DFT results

Task: estimate the PBEsol, harmonic result for LiTlO2 (I4_1/amd) (element: Li).
Answer: lowest zone-centre optic phonon wavenumber calculated with PBEsol (negative when imaginary) 37 cm⁻¹, highest Γ-point phonon frequency without LO-TO splitting (PBEsol) 443 cm⁻¹, PBEsol frequency of the softest cell-doubling mode (negative values denote imaginary modes) -17 cm⁻¹ and PBEsol highest phonon frequency ω_max 526 cm⁻¹

Task: estimate the PBEsol, harmonic result for ThSbAs (I4/mmm).
Answer: lowest zone-centre optic phonon wavenumber calculated with PBEsol (negative when imaginary) 60 cm⁻¹, highest Γ-point phonon frequency without LO-TO splitting (PBEsol) 165 cm⁻¹, PBEsol frequency of the softest cell-doubling mode (negative values denote imaginary modes) 35 cm⁻¹, largest imaginary phonon frequency from PBEsol (shown as negative, 0 if none) 0 cm⁻¹, PBEsol highest phonon frequency ω_max 178 cm⁻¹ and PBEsol mean phonon frequency ⟨ω⟩ 118 cm⁻¹

Task: estimate the PBEsol, harmonic result for LiNbN2 (P6_3/mmc) (element: Li).
Answer: lowest zone-centre optic phonon wavenumber calculated with PBEsol (negative when imaginary) 29 cm⁻¹, highest Γ-point phonon frequency without LO-TO splitting (PBEsol) 656 cm⁻¹, PBEsol frequency of the softest cell-doubling mode (negative values denote imaginary modes) -59 cm⁻¹, largest imaginary phonon frequency from PBEsol (shown as negative, 0 if none) -59 cm⁻¹ and PBEsol highest phonon frequency ω_max 692 cm⁻¹

Q: What does PBEsol, harmonic give for NbZn2 (Fd-3m) (element: Zn)?
A: The lowest zone-centre optic phonon wavenumber calculated with PBEsol (negative when imaginary) is 103 cm⁻¹, the highest Γ-point phonon frequency without LO-TO splitting (PBEsol) is 336 cm⁻¹, the PBEsol frequency of the softest cell-doubling mode (negative values denote imaginary modes) is 107 cm⁻¹, the largest imaginary phonon frequency from PBEsol (shown as negative, 0 if none) is 0 cm⁻¹, the PBEsol highest phonon frequency ω_max is 336 cm⁻¹ and the PBEsol mean phonon frequency ⟨ω⟩ is 176 cm⁻¹.